Calculated properties

With r2SCAN+rVV10, we obtain for CaFe2O4-type BaDy2S4 a 50 K vibrational entropy of 26.6 J/(mol K), a 100 K vibrational entropy of 81.2 J/(mol K), a 200 K vibrational entropy of 172.2 J/(mol K), a 298 K vibrational entropy of 235.2 J/(mol K), a 600 K vibrational entropy of 352.8 J/(mol K) and a 1000 K vibrational entropy of 441.0 J/(mol K).
With DFT (r2SCAN), we obtain for FrClF4 in C2/c a 50 K vibrational entropy of 52.2 J/(mol K), a 100 K vibrational entropy of 103.2 J/(mol K), a 200 K vibrational entropy of 173.4 J/(mol K), a 298 K vibrational entropy of 223.2 J/(mol K), a 600 K vibrational entropy of 320.4 J/(mol K) and a 1000 K vibrational entropy of 394.8 J/(mol K).
With DFT (r2SCAN), we obtain for Mn2Hf3S8 in C2/m a 50 K vibrational entropy of 44 J/(mol K), a 100 K vibrational entropy of 131 J/(mol K), a 200 K vibrational entropy of 287 J/(mol K), a 298 K vibrational entropy of 400 J/(mol K), a 600 K vibrational entropy of 616 J/(mol K) and a 1000 K vibrational entropy of 779 J/(mol K).
With DFT (r2SCAN), we obtain for LaCoSi3 in I4mm a 50 K vibrational entropy of 7.5 J/(mol K), a 100 K vibrational entropy of 33.5 J/(mol K), a 200 K vibrational entropy of 88.5 J/(mol K), a 298 K vibrational entropy of 131.0 J/(mol K), a 600 K vibrational entropy of 213.0 J/(mol K) and a 1000 K vibrational entropy of 275.5 J/(mol K).
With DFT (r2SCAN), we obtain for Sc5Sb4S in I4/mmm a 50 K vibrational entropy of 41 J/(mol K), a 100 K vibrational entropy of 125 J/(mol K), a 200 K vibrational entropy of 262 J/(mol K), a 298 K vibrational entropy of 353 J/(mol K), a 600 K vibrational entropy of 522 J/(mol K) and a 1000 K vibrational entropy of 649 J/(mol K).
Calculations on rubidium hexacyanocobaltate(III) (Rb3Co(CN)6) in P2_1/c with DFT (r2SCAN) yield a 50 K vibrational entropy of 74 J/(mol K), a 100 K vibrational entropy of 171 J/(mol K), a 200 K vibrational entropy of 320 J/(mol K), a 298 K vibrational entropy of 429 J/(mol K), a 600 K vibrational entropy of 653 J/(mol K) and a 1000 K vibrational entropy of 834 J/(mol K).
Calculations on Na2CdCl4 in Pbam with DFT (r2SCAN) yield a 50 K vibrational entropy of 34.3 J/(mol K), a 100 K vibrational entropy of 100.1 J/(mol K), a 200 K vibrational entropy of 200.2 J/(mol K), a 298 K vibrational entropy of 265.3 J/(mol K), a 600 K vibrational entropy of 385.0 J/(mol K) and a 1000 K vibrational entropy of 473.2 J/(mol K).
Calculations on Ba2NiRuO6 in R-3m with r2SCAN+U yield a 50 K vibrational entropy of 22 J/(mol K), a 100 K vibrational entropy of 74 J/(mol K), a 200 K vibrational entropy of 171 J/(mol K), a 298 K vibrational entropy of 247 J/(mol K), a 600 K vibrational entropy of 404 J/(mol K) and a 1000 K vibrational entropy of 528 J/(mol K).